Calculated properties

When ZnNa4PCl3 (space group P-3m1, #164) is calculated with r2SCAN+rVV10 with independent particles and HSE06's gap, at long wavelengths, the Δn(ω→0) in the IPA is 0.247 and the n(0) (IPA) is 2.00.

We ran r2SCAN with independent particles and HSE06's gap, at long wavelengths on BaSrCu4O4 (space group I-4m2) and found that its Δn(ω→0) in the IPA is 0.036 and its n(0) (IPA) is 2.23.

We ran r2SCAN+rVV10 with independent particles and HSE06's gap, at long wavelengths on Ga2MgSe2S2 (space group R-3m, #166) and found that its Δn(ω→0) in the IPA is 0.180 and its n(0) (IPA) is 2.45.

When Cs2SBr4 (space group P4/mmm, #123) is calculated with r2SCAN+rVV10 with independent particles and HSE06's gap, at long wavelengths, the Δn(ω→0) in the IPA is 0.473 and the n(0) (IPA) is 1.94.

When SbOF3 (space group P-1, #2) is calculated with r2SCAN+rVV10 with independent particles and HSE06's gap, at long wavelengths, the Δn(ω→0) in the IPA is 0.095 and the n(0) (IPA) is 1.62.

When NbO(PO4) (niobyl phosphate) (space group Imm2, #44) is calculated with r2SCAN with independent particles and G0W0's gap, at long wavelengths, the Δn(ω→0) in the IPA is 0.112 and the n(0) (IPA) is 1.89.

When Cs3Sb2Br9 (cesium antimony bromide) (space group P-3m1, #164) is calculated with r2SCAN+rVV10 with independent particles and HSE06's gap, at long wavelengths, the Δn(ω→0) in the IPA is 0.008 and the n(0) (IPA) is 2.18.

We ran r2SCAN+rVV10 with independent particles and HSE06's gap, at long wavelengths on tetragonal BaO2 (space group I4/mmm) and found that its Δn(ω→0) in the IPA is 0.141 and its n(0) (IPA) is 1.82. Experimentally, it has a refractive index of 1.775 (at 589 nm, middle principal value).

When SnInF3 (space group P21/c, #14) is calculated with r2SCAN with independent particles and HSE06's gap, at long wavelengths, the Δn(ω→0) in the IPA is 0.247 and the n(0) (IPA) is 2.01.

When Si2As6O7 (space group R-3, #148) is calculated with r2SCAN with independent particles and HSE06's gap, at long wavelengths, the Δn(ω→0) in the IPA is 0.302 and the n(0) (IPA) is 1.99.

When CdLi4P2 (space group R3m, #160) is calculated with r2SCAN+rVV10 with independent particles and r2SCAN+rVV10's gap, at long wavelengths, the Δn(ω→0) in the IPA is 0.136 and the n(0) (IPA) is 2.94.

When antifluorite magnesium germanide is calculated with r2SCAN with independent particles and G0W0's gap, at long wavelengths, the Δn(ω→0) in the IPA is 0.000 and the n(0) (IPA) is 3.54. Experimentally, it has a refractive index of 3.9 (at 550 nm, approximate value).